Simulation summary

formula, space group, theory, result
orthorhombic BeSiO3, Ibam, r2SCAN meta-GGA, conventional cell volume 458.0 Å³; number of atoms in the cell 40
cubic SnPt3S, Pm-3m, r2SCAN meta-GGA, conventional cell volume (5 atoms) 95.90 Å³
hexagonal MnHf3Sc3Sb2, P-62m, r2SCAN meta-GGA, conventional cell volume 198.5 Å³; number of atoms in the cell 9
orthorhombic Ni2Co2PdPt, Imm2, r2SCAN meta-GGA, conventional cell volume (Z = 2) 147.4 Å³
monoclinic Ni3CoGeSi3, Pm, DFT-LDA, conventional cell volume (Z = 1) 93.50 Å³
rhombohedral CuCPS, R3m, r2SCAN meta-GGA, "conventional cell volume (hexagonal axes, 12 atoms) 235.2 Å³"
orthorhombic Ga3Hf2Sc, Amm2, r2SCAN meta-GGA, conventional cell volume 452.9 Å³; number of formula units Z 4
orthorhombic Ti2GeO6, Ibam, r²SCAN+rVV10, conventional cell volume 567.7 Å³; number of formula units Z 4